In2GaAlAs4 (space group P3m1) | GFN1-xTB (tight binding) | volume of the unit cell 197.8 Å³ | number of atoms in the cell 8
Ba3MgPt2O9 (space group P-3m1) | r²SCAN | volume of the unit cell (15 atoms) 199.0 Å³
Ca3Fe2Si3O12 (space group Ia-3d) | LAK | volume of the unit cell (Z = 8) 1779 Å³
Ca₂SnHfO₆ (space group P4mm, tetragonal) | MACE-MPA-0 (machine-learned potential) | volume of the unit cell (Z = 1) 139.2 Å³
Cd₂Hg₂ZnSe₅ (space group Cm, monoclinic) | LDA | volume of the unit cell 532.8 Å³ | number of atoms in the cell 20
InTaP₂O₈ (space group C2/m, monoclinic) | HSE | volume of the unit cell 395.3 Å³ | number of formula units Z 2
Mg₄HfTiS₈ (space group P222₁, orthorhombic) | r²SCAN | volume of the unit cell (28 atoms) 581.9 Å³ | volume per atom 20.78 Å³
CrGeO₄ (space group Cmmm, orthorhombic) | r²SCAN | volume of the unit cell (24 atoms) 226.3 Å³
Pd₃Sb₂Sn₃ (space group R3̄m, rhombohedral) | PET-OMAD-S (machine-learned potential) | volume of the unit cell (hexagonal axes) 507.1 Å³ | number of atoms in the cell 24
YVCo₃ (space group P3m1, trigonal) | r²SCAN | volume of the unit cell (25 atoms) 353.8 Å³ | volume per atom 14.15 Å³
α-Ta | vdW-DF3-opt1 | volume of the unit cell 35.37 Å³ | number of atoms in the cell 2 | volume per atom 17.68 Å³
V₄AlSn (space group I422, tetragonal) | r²SCAN | volume of the unit cell (12 atoms) 187.7 Å³ | volume per atom 15.64 Å³
HgSc₄As₄Se (space group R3m, rhombohedral) | PET-OMAD-S+D3(BJ) (machine-learned potential) | volume of the unit cell (hexagonal axes) 803.5 Å³ | number of formula units Z 3
K₂BaIrO₄ (space group I4̄m2, tetragonal) | r²SCAN | volume of the unit cell (16 atoms) 283.5 Å³
TlBiF₄ (space group P1̄, triclinic) | r²SCAN | volume of the unit cell (Z = 2) 195.6 Å³ | volume per atom 16.30 Å³
Mg₂PbAs₂ (space group P3̄m1, trigonal) | r2SCAN+rVV10 | volume of the unit cell (Z = 1) 121.3 Å³